Computed values

| Compound | Symmetry | Functional | Remark | Result |
|---|---|---|---|---|
| ScMn6Sn6 intermetallic | No. 191 | DFT-r2SCAN | the magnetic order is undecided | magnetic moment per formula unit 0.00 μB |
| calcium cadmium selenide (CaCdSe2) | No. 156 | r2SCAN+rVV10 | - | net moment 0.00 μB/formula unit |
| BaSc4Ru4 intermetallic | No. 139 | DFT-r2SCAN | - | magnetic moment per formula unit 0.00 μB |
| RhAuBi4 | C2/m | r2SCAN+rVV10 | - | magnetic moment per formula unit 0.00 μB |